DFT results

When Ac2H2TeSe in No. 164 is calculated with r2SCAN, the nearest neighbours (Ac–H) is 2.52 Å, the nearest neighbours (Ac–Se) is 3.24 Å and the nearest neighbours (H–Te) is 3.40 Å.

We ran r²SCAN+U on Rb2BaPu3O12 in No. 2 and found that its nearest neighbours (Pu–O) is 1.80 Å, its nearest neighbours (Rb–O) is 2.86 Å and its nearest neighbours (Ba–O) is 2.91 Å.